Computed values

Formula & Symmetry & Theory & Result \\
\hline
KZr$_2$PbO$_6$ & C2/c & GGA-PBEsol & unit-cell volume 705.9 Å³; number of formula units Z 4 \\
B3 AlAs & - & GGA-PBEsol & unit-cell volume (8 atoms) 183.2 Å³ \\
InS & P-6m2 & r2SCAN+D3(BJ) & unit-cell volume (8 atoms) 211.2 Å³ \\
Ba$_2$Sr$_3$Ca & Amm2 & HISS & unit-cell volume 715.5 Å³; number of atoms in the cell 12; volume per atom 59.62 Å³ \\
Ir$_4$Sb$_4$SeS$_3$ & R3 & PET-OMAD-S (machine-learned potential) & unit-cell volume (hexagonal axes) 670.0 Å³; number of formula units Z 3 \\
Ca$_2$MnPt$_2$ & Immm & r²SCAN & unit-cell volume (10 atoms) 214.7 Å³ \\
AuAsTe & C2/c & HISS & unit-cell volume 639.5 Å³; number of atoms in the cell 24 \\
LaPt$_2$GeAs & Pmm2 & PET-MAD-S 1.6 (machine-learned potential) & unit-cell volume (Z = 2) 196.1 Å³; volume per atom 19.61 Å³ \\
Ge$_3$Sb$_2$O$_9$ & P6$_3$/m & HSE & unit-cell volume 441.8 Å³; number of formula units Z 2; volume per atom 15.78 Å³ \\
SnS & P4/nmm & rev-vdW-DF2 & unit-cell volume 100.6 Å³; number of formula units Z 2; volume per atom 25.15 Å³ \\
Tl3CdBi & P21/m & HISS & unit-cell volume (10 atoms) 291.8 Å³ \\
Y$_2$Ag$_2$SeS$_3$ & Cm & r²SCAN & unit-cell volume 387.9 Å³; number of atoms in the cell 16 \\
Zr$_2$PdPtGeSi & Pmm2 & GGA-PBEsol & unit-cell volume 113.7 Å³; number of atoms in the cell 6 \\
W$_2$Mo$_2$SSe$_7$ & P3m1 & r2SCAN+rVV10 & unit-cell volume 243.8 Å³; number of formula units Z 1; volume per atom 20.32 Å³ \\
TiNbSb & I4mm & HSE & unit-cell volume (Z = 2) 109.7 Å³ \\
V$_{72}$MnGe$_{23}$N$_{24}$ & Fmm2 & r²SCAN & unit-cell volume 5654 Å³; number of formula units Z 4 \\
KIn$_2$Cu$_3$P$_2$ & R$\bar{3}$m & HSE & unit-cell volume (hexagonal axes, Z = 3) 508.6 Å³ \\
NaAsF$_4$ & R$\bar{3}$m & GGA-PBE & unit-cell volume (hexagonal axes, 18 atoms) 234.8 Å³ \\
TiTa$_2$C$_3$ & C2/m & HSE12 & unit-cell volume 127.8 Å³; number of formula units Z 2 \\
K3FeF6 & Fm-3m & PBE+U & unit-cell volume (40 atoms) 712.8 Å³ \\
HgZnSe$_2$ & P3m1 & Stillinger-Weber (force field) & unit-cell volume 404.4 Å³; number of formula units Z 4 \\
Sc$_2$IrGa$_8$ & P4/mmm & r²SCAN & unit-cell volume 186.7 Å³; number of formula units Z 1 \\
CaVO$_3$ & R$\bar{3}$c & r²SCAN & unit-cell volume (hexagonal axes) 320.4 Å³; number of atoms in the cell 30 \\
PtNi$_3$GeSi$_3$ & Pm & GGA-PBE & unit-cell volume 107.5 Å³; number of formula units Z 1 \\